First-principles data

When a complex of the O vacancy and Mg replacing Hf in monoclinic HfO2 [P2_1/c] is calculated with HSE (remark: the host may rearrange around Mg_Hf–v_O(+2)), the metastable transition level above valence band (+2/+1) is 1.22 eV and the metastable transition level below conduction band (+2/+1) is 4.47 eV.